Q: What does DFT-r2SCAN give for LaMgAl3 in I-4m2, #119?
A: The distance to the convex hull is 24 meV atom⁻¹, the cohesive energy is 3.64 eV/atom, the density of states at the Fermi level is 0.38 per eV per atom, the bare Sommerfeld coefficient is 4.50 mJ/(mol K²) and the crystal density is 3.61 g cm⁻³.

Q: What does DFT-r2SCAN give for TiMnPd4 in C2/m, #12?
A: The distance to the convex hull is 88 meV atom⁻¹, the cohesive energy is 4.58 eV/atom, the density of states at the Fermi level is 0.47 per eV per atom, the bare Sommerfeld coefficient is 6.66 mJ/(mol K²) and the crystal density is 9.79 g cm⁻³.

Q: What does DFT-r2SCAN give for TiMn5Rh6 in Cmmm, #65?
A: The distance to the convex hull is 0.0 meV atom⁻¹, the cohesive energy is 5.02 eV/atom, the density of states at the Fermi level is 0.55 per eV per atom, the bare Sommerfeld coefficient is 15.5 mJ/(mol K²) and the crystal density is 9.26 g cm⁻³.

Task: estimate the DFT-r2SCAN result for TiRu6Ga5 in Cmmm, #65.
Answer: distance to the convex hull 0.0 meV atom⁻¹, cohesive energy 5.19 eV/atom, density of states at the Fermi level 0.78 per eV per atom, bare Sommerfeld coefficient 22.0 mJ/(mol K²) and crystal density 10.2 g cm⁻³

Q: What does DFT-r2SCAN give for Ca2YMg9 in R-3m, #166?
A: The distance to the convex hull is 35 meV atom⁻¹, the cohesive energy is 2.04 eV/atom, the density of states at the Fermi level is 0.56 per eV per atom, the bare Sommerfeld coefficient is 16.0 mJ/(mol K²) and the crystal density is 2.03 g cm⁻³.

Task: estimate the DFT-r2SCAN result for Si7C in P-43m, #215.
Answer: distance to the convex hull 261 meV atom⁻¹, cohesive energy 4.85 eV/atom, density of states at the Fermi level 0.02 per eV per atom, bare Sommerfeld coefficient 0.48 mJ/(mol K²) and crystal density 2.50 g cm⁻³

Q: What does DFT-r2SCAN give for EuAg4Sb2 in R-3m?
A: The distance to the convex hull is 4 meV atom⁻¹, the cohesive energy is 3.05 eV/atom, the density of states at the Fermi level is 0.24 per eV per atom, the bare Sommerfeld coefficient is 3.99 mJ/(mol K²), the crystal density is 8.62 g cm⁻³ and the SOC-corrected formation energy is -0.366 eV/atom.

Q: What does DFT-r2SCAN give for SrIrPdGe2 in I-4m2?
A: The distance to the convex hull is 46 meV atom⁻¹, the cohesive energy is 4.84 eV/atom, the density of states at the Fermi level is 0.58 per eV per atom, the bare Sommerfeld coefficient is 6.85 mJ/(mol K²), the crystal density is 9.07 g cm⁻³ and the SOC-corrected formation energy is -0.676 eV/atom.

Q: What does DFT-r2SCAN give for Li2ZnSn in Fm-3m?
A: The distance to the convex hull is 112 meV atom⁻¹, the cohesive energy is 2.23 eV/atom, the density of states at the Fermi level is 0.27 per eV per atom, the bare Sommerfeld coefficient is 2.56 mJ/(mol K²), the crystal density is 4.91 g cm⁻³ and the SOC-corrected formation energy is -0.257 eV/atom.

Task: estimate the DFT-r2SCAN result for Sc2ZrNi4Ge4 in Immm, #71.
Answer: distance to the convex hull 2 meV atom⁻¹, cohesive energy 5.11 eV/atom, density of states at the Fermi level 0.57 per eV per atom, bare Sommerfeld coefficient 14.6 mJ/(mol K²) and crystal density 7.16 g cm⁻³

Task: estimate the DFT-r2SCAN result for TaNi4Pd in F-43m, #216.
Answer: distance to the convex hull 0.0 meV atom⁻¹, cohesive energy 5.42 eV/atom, density of states at the Fermi level 0.52 per eV per atom, bare Sommerfeld coefficient 7.38 mJ/(mol K²), crystal density 11.98 g cm⁻³ and SOC-corrected formation energy -0.305 eV/atom

Q: What does DFT-r2SCAN give for Ta4Rh5Ga in Pmmm, #47?
A: The distance to the convex hull is 70 meV atom⁻¹, the cohesive energy is 6.72 eV/atom, the density of states at the Fermi level is 0.68 per eV per atom, the bare Sommerfeld coefficient is 16.1 mJ/(mol K²), the crystal density is 14.19 g cm⁻³ and the SOC-corrected formation energy is -0.534 eV/atom.

Task: estimate the r2SCAN+rVV10 result for Ba2InO in Cmcm.
Answer: distance to the convex hull 96 meV atom⁻¹, cohesive energy 4.10 eV/atom, density of states at the Fermi level 0.31 per eV per atom, bare Sommerfeld coefficient 2.92 mJ/(mol K²) and crystal density 5.86 g cm⁻³

Task: estimate the DFT-r2SCAN result for Zr6MnP2 in P-62m, #189.
Answer: distance to the convex hull 92 meV atom⁻¹, cohesive energy 5.67 eV/atom, density of states at the Fermi level 0.58 per eV per atom, bare Sommerfeld coefficient 12.33 mJ/(mol K²) and crystal density 6.44 g cm⁻³

Q: What does r2SCAN+rVV10 give for Y3SnSe2 in Immm, #71?
A: The distance to the convex hull is 0.0 meV atom⁻¹, the cohesive energy is 5.36 eV/atom, the density of states at the Fermi level is 0.29 per eV per atom, the bare Sommerfeld coefficient is 4.14 mJ/(mol K²), the crystal density is 5.81 g cm⁻³ and the SOC-corrected formation energy is -1.708 eV/atom.

Task: estimate the DFT-r2SCAN result for Sr2Zn4In3Ge in P-4m2, #115.
Answer: distance to the convex hull 79 meV atom⁻¹, cohesive energy 2.40 eV/atom, density of states at the Fermi level 0.37 per eV per atom, bare Sommerfeld coefficient 8.7 mJ/(mol K²) and crystal density 6.13 g cm⁻³